Simulation summary

According to r2SCAN+rVV10, C5H15NO6P2 [#2] has a unit cell volume (58 atoms) of 486.6 Å³.
According to PET-MAD-S 1.6 (machine-learned potential), delafossite PtCoO2 has a unit cell volume (hexagonal axes, 12 atoms) of 122.3 Å³.
At the PET-MAD-S 1.6 (machine-learned potential) level, KGaTe2 [I-42d] shows a unit cell volume (16 atoms) of 579.9 Å³ and a volume per atom of 36.24 Å³.
At the PET-MAD-S 1.6 (machine-learned potential) level, Ba2ZnO2I2 [C2/m] shows a unit cell volume (Z = 2) of 390.3 Å³ and a volume per atom of 27.88 Å³.
According to HSE06, TiCoZn [#63] has a unit cell volume (Z = 4) of 158.7 Å³.
According to r2SCAN+SOC, La3AuS6 [#2] has a unit cell volume of 260.2 Å³, a number of formula units Z of 1 and a volume per atom of 26.02 Å³.
At the MACE-MPA-0 (machine-learned potential) level, CoIn2Cu2 [#69] shows a unit cell volume of 330.4 Å³ and a number of atoms in the cell of 20.
At the PBEsol level, Co2CuAl [#225] shows a unit cell volume of 176.7 Å³ and a number of atoms in the cell of 16.
According to r2SCAN+D4, LaAg2Al2 [#139] has a unit cell volume (10 atoms) of 212.7 Å³ and a volume per atom of 21.27 Å³.
According to r2SCAN, YScO4 [Cm] has a unit cell volume of 140.7 Å³ and a number of formula units Z of 2.
At the PET-MAD-S 1.6 (machine-learned potential) level, ideal β-cristobalite GeO2 [Fd-3m] shows a unit cell volume of 494.8 Å³ and a number of atoms in the cell of 24.
According to r2SCAN, Mg3Ru2In5 [#4] has a unit cell volume (Z = 2) of 476.8 Å³.
At the r2SCAN level, BaMgInGa2 [I-4m2] shows a unit cell volume of 254.0 Å³, a number of atoms in the cell of 10 and a volume per atom of 25.40 Å³.
According to r2SCAN, NbVMn2 [#65] has a unit cell volume of 103.6 Å³ and a number of atoms in the cell of 8.
According to PBEsol, LuCu2Li [#225] has a unit cell volume (Z = 4) of 257.4 Å³.
According to PBEsol, MgY2MnB [#123] has a unit cell volume (Z = 1) of 102.8 Å³.
According to PBEsol, ordered AlP0.8As0.2 [#82] has a unit cell volume of 418.5 Å³, a number of atoms in the cell of 20 and a volume per atom of 20.93 Å³.
At the PBEsol level, In3Ga2B2P7 [#160] shows a unit cell volume (hexagonal axes, 42 atoms) of 829.4 Å³ and a volume per atom of 19.75 Å³.
At the PBEsol level, LaPt3Sb [#107] shows a unit cell volume of 204.8 Å³, a number of formula units Z of 2 and a volume per atom of 20.48 Å³.
At the LAK level, Ag2MoI4O14 [#15] shows a unit cell volume of 1299 Å³ and a number of atoms in the cell of 84.
At the r2SCANh level, CsNbS5 [#14] shows a unit cell volume (Z = 8) of 1511 Å³ and a volume per atom of 26.98 Å³.
At the mBEEF level, Rb2LaScS4 [#10] shows a unit cell volume (8 atoms) of 224.4 Å³ and a volume per atom of 28.05 Å³.
At the r2SCAN level, FeB-type ZrSi shows a unit cell volume of 141.3 Å³ and a number of formula units Z of 4.
According to PBE, AlPO4 tridymite [#186] has a unit cell volume (Z = 2) of 214.7 Å³.
According to r2SCAN+U, BaMo2O4 [#63] has a unit cell volume (28 atoms) of 378.3 Å³.
At the PBEsol level, NbNi3 [P21/m] shows a unit cell volume (16 atoms) of 190.2 Å³.
At the rMS-RPBEl level, CaPd3Si2 [#191] shows a unit cell volume of 102.6 Å³ and a number of atoms in the cell of 6.
At the PET-MAD-S 1.6 (machine-learned potential) level, Ag2ZnSiSe2Te2 [#5] shows a unit cell volume of 429.3 Å³ and a number of atoms in the cell of 16.
According to PBEsol, TiSe [#194] has a unit cell volume of 66.08 Å³, a number of atoms in the cell of 4 and a volume per atom of 16.52 Å³.
According to r2SCAN, Ti2OsO6 [#113] has a unit cell volume (Z = 2) of 190.3 Å³.
At the r2SCAN level, Sc2Ni2CuSi5 [#72] shows a unit cell volume (Z = 4) of 565.6 Å³.
At the PBEsol level, MgCdPb2Sb4 [#82] shows a unit cell volume (16 atoms) of 573.6 Å³.